Simulation summary

When the potassium titanium fluoride K6TiF12 in R-3 is calculated with DFT-r2SCAN, the energy above the convex hull is 62 meV per atom, the cohesive energy per atom is 3.95 eV per atom, the DOS at E_F is 0.65 per eV per atom, the bare electronic specific heat coefficient γ is 28.9 mJ/(mol K²) and the density is 2.39 g/cc. We ran r2SCAN+U on the barium iron iridium oxide Ba4FeIr2O10 in Cmc21 and found that its energy above the convex hull is 0.0 meV per atom, its DOS at E_F is 0.23 per eV per atom, its bare electronic specific heat coefficient γ is 9.2 mJ/(mol K²), its density is 7.53 g/cc and its formation energy with SOC is -2.188 eV per atom. We ran DFT-r2SCAN on YbRuIrSi2 in I-4m2 and found that its energy above the convex hull is 0.0 meV per atom, its cohesive energy per atom is 5.97 eV per atom, its DOS at E_F is 0.82 per eV per atom, its bare electronic specific heat coefficient γ is 9.65 mJ/(mol K²), its density is 10.57 g/cc and its formation energy with SOC is -1.023 eV per atom. When SnGe2Te3 in Immm is calculated with r2SCAN+rVV10, the energy above the convex hull is 47 meV per atom, the cohesive energy per atom is 3.28 eV per atom, the DOS at E_F is 0.006 per eV per atom, the bare electronic specific heat coefficient γ is 0.084 mJ/(mol K²), the density is 6.38 g/cc and the formation energy with SOC is -0.084 eV per atom. We ran DFT-r2SCAN on the strontium yttrium ruthenium silicide SrYRu2Si2 in P4mm and found that its energy above the convex hull is 87 meV per atom, its cohesive energy per atom is 5.36 eV per atom, its DOS at E_F is 0.64 per eV per atom, its bare electronic specific heat coefficient γ is 9.00 mJ/(mol K²) and its density is 5.60 g/cc. When the Mn-Au-Al compound MnAu3Al in Cmcm is calculated with DFT-r2SCAN, the energy above the convex hull is 7 meV per atom, the cohesive energy per atom is 3.76 eV per atom, the DOS at E_F is 0.26 per eV per atom, the bare electronic specific heat coefficient γ is 3.00 mJ/(mol K²), the density is 13.61 g/cc and the formation energy with SOC is -0.357 eV per atom. When the Zr-Al compound Zr2Al in Cmcm is calculated with DFT-r2SCAN, the energy above the convex hull is 63 meV per atom, the cohesive energy per atom is 5.33 eV per atom, the DOS at E_F is 0.82 per eV per atom, the bare electronic specific heat coefficient γ is 5.79 mJ/(mol K²) and the density is 5.61 g/cc. As measured, Zr2Al (phase not stated) has a density of 5.654 g/cm³ (X-ray density). We ran r2SCAN+rVV10 on Tl3Ce3FeSe8 in R-3m and found that its energy above the convex hull is 104 meV per atom, its cohesive energy per atom is 4.35 eV per atom, its DOS at E_F is 0.93 per eV per atom, its bare electronic specific heat coefficient γ is 33.0 mJ/(mol K²), its density is 6.22 g/cc and its formation energy with SOC is -1.222 eV per atom.